Calculated properties

1. Hf4Ru5In (space group P4/mmm): r2SCAN energy above hull 12 meV/atom, cohesive energy 6.67 eV/atom, states at Fermi level 0.21 per eV per atom, unenhanced Sommerfeld coefficient 4.8 mJ/(mol K²), density 13.21 g/cm³, formation energy with spin-orbit coupling -0.747 eV/atom
2. ordered Hf$_{0.75}$Ti$_{0.25}$Pd$_{3}$ (space group P4/mmm, No. 123): r2SCAN energy above hull 12 meV/atom, cohesive energy 5.37 eV/atom, states at Fermi level 0.15 per eV per atom, unenhanced Sommerfeld coefficient 1.40 mJ/(mol K²), density 12.43 g/cm³, formation energy with spin-orbit coupling -0.813 eV/atom
3. Ag$_{2}$Au$_{3}$Ba$_{2}$ (space group Cmcm, No. 63): r2SCAN energy above hull 30 meV/atom, cohesive energy 3.44 eV/atom, states at Fermi level 0.26 per eV per atom, unenhanced Sommerfeld coefficient 4.34 mJ/(mol K²), density 9.63 g/cm³, formation energy with spin-orbit coupling -0.562 eV/atom
4. Ag$_{5}$InSn$_{2}$ (space group I4/mmm, No. 139): r2SCAN energy above hull 99 meV/atom, cohesive energy 2.84 eV/atom, states at Fermi level 0.31 per eV per atom, unenhanced Sommerfeld coefficient 5.76 mJ/(mol K²), density 9.31 g/cm³, formation energy with spin-orbit coupling 0.071 eV/atom
5. Br$_{15}$RuZr$_{6}$ (space group Im$\bar{3}$m, No. 229): r²SCAN+rVV10 energy above hull 0.0 meV/atom, cohesive energy 4.46 eV/atom, states at Fermi level 0.45 per eV per atom, unenhanced Sommerfeld coefficient 23.5 mJ/(mol K²), density 4.93 g/cm³
6. Ba4LuIr3O12 (space group R-3m): r2SCAN energy above hull 0.0 meV/atom, cohesive energy 5.64 eV/atom, states at Fermi level 0.37 per eV per atom, unenhanced Sommerfeld coefficient 17.4 mJ/(mol K²), density 8.61 g/cm³, formation energy with spin-orbit coupling -2.257 eV/atom
7. FeNi (space group C2/m, No. 12): r2SCAN energy above hull 80 meV/atom, cohesive energy 4.68 eV/atom, states at Fermi level 0.74 per eV per atom, unenhanced Sommerfeld coefficient 3.48 mJ/(mol K²), density 8.46 g/cm³ [observed: FeNi (tetrataenite, P4/mmm): density 8.28 g/cm³]
8. AsP$_{2}$Sc$_{3}$ (space group Pnma, No. 62): r2SCAN energy above hull 7 meV/atom, cohesive energy 5.27 eV/atom, states at Fermi level 0.11 per eV per atom, unenhanced Sommerfeld coefficient 1.62 mJ/(mol K²), density 3.88 g/cm³
9. NiPtRh$_{2}$ (space group I4/mmm, No. 139): r2SCAN energy above hull 47 meV/atom, cohesive energy 5.32 eV/atom, states at Fermi level 1.30 per eV per atom, unenhanced Sommerfeld coefficient 12.28 mJ/(mol K²), density 14.12 g/cm³, formation energy with spin-orbit coupling -0.023 eV/atom
10. Ga$_{2}$Ir$_{3}$W (space group P4/mmm, No. 123): r2SCAN energy above hull 52 meV/atom, cohesive energy 6.23 eV/atom, states at Fermi level 0.34 per eV per atom, unenhanced Sommerfeld coefficient 4.86 mJ/(mol K²), density 17.55 g/cm³, formation energy with spin-orbit coupling -0.365 eV/atom
11. BaCaGa$_{3}$ (space group Cmcm, No. 63): r2SCAN energy above hull 34 meV/atom, cohesive energy 3.05 eV/atom, states at Fermi level 0.67 per eV per atom, unenhanced Sommerfeld coefficient 7.90 mJ/(mol K²), density 4.57 g/cm³
12. In$_{3}$Mg$_{8}$Pd$_{2}$ (space group Cmmm, No. 65): r2SCAN energy above hull 71 meV/atom, cohesive energy 2.50 eV/atom, states at Fermi level 0.34 per eV per atom, unenhanced Sommerfeld coefficient 10.4 mJ/(mol K²), density 4.36 g/cm³
13. Ca$_{2}$Rh$_{5}$Sn$_{4}$ (space group Fmmm, No. 69): r2SCAN energy above hull 54 meV/atom, cohesive energy 4.61 eV/atom, states at Fermi level 0.40 per eV per atom, unenhanced Sommerfeld coefficient 10.4 mJ/(mol K²), density 7.62 g/cm³, formation energy with spin-orbit coupling -0.571 eV/atom
14. CaY2Sc (space group R3m): r2SCAN energy above hull 109 meV/atom, cohesive energy 3.48 eV/atom, states at Fermi level 0.83 per eV per atom, unenhanced Sommerfeld coefficient 7.84 mJ/(mol K²), density 3.31 g/cm³
15. N$_{4}$ScTaTi$_{2}$ (space group P2/m, No. 10): r2SCAN energy above hull 99 meV/atom, cohesive energy 6.87 eV/atom, states at Fermi level 0.38 per eV per atom, unenhanced Sommerfeld coefficient 7.20 mJ/(mol K²), density 7.72 g/cm³, formation energy with spin-orbit coupling -1.803 eV/atom
16. As$_{4}$Co$_{3}$Cr (space group Pm, No. 6): r2SCAN energy above hull 55 meV/atom, cohesive energy 3.84 eV/atom, states at Fermi level 0.38 per eV per atom, unenhanced Sommerfeld coefficient 7.28 mJ/(mol K²), density 7.76 g/cm³
17. P$_{2}$Se$_{6}$Ta (space group R3, No. 146): r²SCAN+rVV10 energy above hull 54 meV/atom, cohesive energy 3.84 eV/atom, states at Fermi level 0.37 per eV per atom, unenhanced Sommerfeld coefficient 7.92 mJ/(mol K²), density 5.32 g/cm³, formation energy with spin-orbit coupling -0.323 eV/atom
18. CaIn$_{2}$Mg (space group Fm$\bar{3}$m, No. 225): r2SCAN energy above hull 70 meV/atom, cohesive energy 2.52 eV/atom, states at Fermi level 0.28 per eV per atom, unenhanced Sommerfeld coefficient 2.64 mJ/(mol K²), density 4.85 g/cm³
19. AgAuLaY (space group F$\bar{4}$3m, No. 216): r2SCAN energy above hull 51 meV/atom, cohesive energy 4.15 eV/atom, states at Fermi level 0.61 per eV per atom, unenhanced Sommerfeld coefficient 5.80 mJ/(mol K²), density 8.71 g/cm³, formation energy with spin-orbit coupling -0.578 eV/atom
20. GaRh$_{2}$Zr (space group I4/mmm, No. 139): r2SCAN energy above hull 0.0 meV/atom, cohesive energy 5.80 eV/atom, states at Fermi level 0.26 per eV per atom, unenhanced Sommerfeld coefficient 2.40 mJ/(mol K²), density 9.82 g/cm³
21. CoGa$_{4}$Ir$_{2}$Y (space group R$\bar{3}$m, No. 166): r2SCAN energy above hull 101 meV/atom, cohesive energy 4.86 eV/atom, states at Fermi level 0.41 per eV per atom, unenhanced Sommerfeld coefficient 7.68 mJ/(mol K²), density 10.53 g/cm³, formation energy with spin-orbit coupling -0.543 eV/atom
22. AgFePt$_{2}$ (space group P4/mmm, No. 123): r2SCAN energy above hull 11 meV/atom, cohesive energy 4.95 eV/atom, states at Fermi level 0.37 per eV per atom, unenhanced Sommerfeld coefficient 3.52 mJ/(mol K²), density 15.22 g/cm³, formation energy with spin-orbit coupling -0.203 eV/atom
23. PoSe$_{5}$Sn$_{6}$ (space group C2/m, No. 12): r²SCAN+rVV10 energy above hull 55 meV/atom, cohesive energy 3.43 eV/atom, states at Fermi level 0.002 per eV per atom, unenhanced Sommerfeld coefficient 0.06 mJ/(mol K²), density 6.52 g/cm³, formation energy with spin-orbit coupling -0.345 eV/atom
24. BaIrN (space group P42/mmc): r2SCAN energy above hull 47 meV/atom, cohesive energy 5.31 eV/atom, states at Fermi level 0.33 per eV per atom, unenhanced Sommerfeld coefficient 2.34 mJ/(mol K²), density 9.18 g/cm³, formation energy with spin-orbit coupling -0.646 eV/atom
25. Ag$_{2}$Ca$_{3}$Ga$_{4}$ (space group C2/m, No. 12): r2SCAN energy above hull 22 meV/atom, cohesive energy 3.08 eV/atom, states at Fermi level 0.38 per eV per atom, unenhanced Sommerfeld coefficient 8.10 mJ/(mol K²), density 5.22 g/cm³
26. Dy2CuGe6 (space group #38): r2SCAN energy above hull 59 meV/atom, states at Fermi level 0.21 per eV per atom, unenhanced Sommerfeld coefficient 4.32 mJ/(mol K²), density 7.89 g/cm³
27. AuLaSSb (space group R$\bar{3}$m, No. 166): r²SCAN+rVV10 energy above hull 135 meV/atom, cohesive energy 4.73 eV/atom, states at Fermi level 0.26 per eV per atom, unenhanced Sommerfeld coefficient 2.44 mJ/(mol K²), density 7.63 g/cm³, formation energy with spin-orbit coupling -1.260 eV/atom
28. HfTiNi2Cu2Al2 (space group P-4m2): r2SCAN energy above hull 9 meV/atom, cohesive energy 4.92 eV/atom, states at Fermi level 0.44 per eV per atom, unenhanced Sommerfeld coefficient 8.32 mJ/(mol K²), density 8.05 g/cm³, formation energy with spin-orbit coupling -0.505 eV/atom
29. V7Zn (space group R-3m): r2SCAN energy above hull 24 meV/atom, cohesive energy 4.27 eV/atom, states at Fermi level 0.95 per eV per atom, unenhanced Sommerfeld coefficient 18.00 mJ/(mol K²), density 6.55 g/cm³
30. LaMg$_{3}$ (space group P6$_{3}$/mmc, No. 194): r2SCAN energy above hull 58 meV/atom, cohesive energy 2.36 eV/atom, states at Fermi level 0.90 per eV per atom, unenhanced Sommerfeld coefficient 8.44 mJ/(mol K²), density 3.19 g/cm³ [observed: LaMg3 (Fm-3m): Sommerfeld coefficient 3.7 mJ/(mol K²) (specific heat)]
31. La4O3N (space group Pm-3m): r2SCAN energy above hull 16 meV/atom, cohesive energy 6.34 eV/atom, states at Fermi level 0.37 per eV per atom, unenhanced Sommerfeld coefficient 6.96 mJ/(mol K²), density 7.36 g/cm³
32. Bi$_{3}$O$_{7}$Si (space group P6$_{3}$, No. 173): r2SCAN energy above hull 105 meV/atom, cohesive energy 4.50 eV/atom, states at Fermi level 0.25 per eV per atom, unenhanced Sommerfeld coefficient 6.5 mJ/(mol K²), density 8.32 g/cm³, formation energy with spin-orbit coupling -1.519 eV/atom